| formula | symmetry | case | theory | result |
|---|---|---|---|---|
| MnH3C7O3 | P-1 | - | r²SCAN+rVV10 | electric field gradient Vzz at Mn 8.56 ×10²¹ V/m²; asymmetry parameter η of the Mn EFG tensor 0.54; absolute value of the nuclear quadrupole coupling constant of manganese 68.3 MHz; highest zero-field quadrupole resonance frequency of the Mn nuclei 19.5 MHz |
| SrMgPd2Ga4 | R-3m | - | r2SCAN | ρ × λ (worst axis) 31.8 ×10⁻¹⁶ Ω m² |
| Rb2K2BeAs2 | R-3m | (11-20) surface, 8.5 Å film | HSE06 | mean nearest-neighbor separation 2.773 angstrom; slab thickness between the outermost nuclei 6.153 angstrom; minimum interatomic distance 2.078 angstrom |
| C16H13BrN2O4S | P-1 | - | r²SCAN+rVV10 | energy above the convex hull 254 meV atom⁻¹; cohesive energy (E_coh) 5.06 eV atom⁻¹; density 1.79 g/cc |
| ScFeAl | Amm2 | - | r2SCAN | ρ × λ (worst axis) 40.8 ×10⁻¹⁶ Ω m²; spin polarization P of the electric current 25 % |
| Im-3m W(110) on P42/mnm GeO2(100) | - | - | r²SCAN+rVV10 | minimum distance across the interface d_min 1.95 angstrom; interface dipole -0.98 eV |
| La3TaO7 | P-1 | 600 K | r2SCAN | κL along a 2.1 W m⁻¹ K⁻¹; κph ∥ b 1.9 W m⁻¹ K⁻¹; LTC along the c-axis 2.7 W m⁻¹ K⁻¹ |
| Sr2PtHfO6 | Fm-3m | - | r2SCAN | stiffness matrix element C11 394 GPa; stiffness matrix element C12 80.9 GPa; stiffness matrix element C44 69.7 GPa |
| Ta2Ru5P | Pbam | - | r2SCAN | absorptive part ε2 of the interband dielectric function averaged from 800 to 2500 nm 36 |
| Ca3Ag2Sn4 | C2/m | - | r2SCAN | free-carrier plasma frequency 3.62 eV; √⟨v_F²⟩ 6.03 ×10⁵ m/s; product of resistivity and mean free path 23.7 ×10⁻¹⁶ Ω m²; min. plasma freq. 2.19 eV; ωp,max 4.38 eV; electrical resistivity times electron mean free path (ρ·λ) for transport along the best axis 17.6 ×10⁻¹⁶ Ω m² |
| Ta2Be17 | R-3m | - | r2SCAN | reflectance at 450 nm 50 %; reflectance at 550 nm 48 %; reflectance at 633 nm 50 %; reflectance at 650 nm 51 % |
| C11H14ClNO | P-1 | - | r²SCAN+rVV10 | density of states effective mass for electrons 3.4 m0; NC (300 K) 1.6e+20 per cm³; splitting between the lowest and second-lowest conduction bands 0.14 eV; effective mass (holes) 5.8 m0; hole DOS mass mdh 5.5 m0; valence band effective density of states Nv at 300 K 3.2e+20 per cm³ |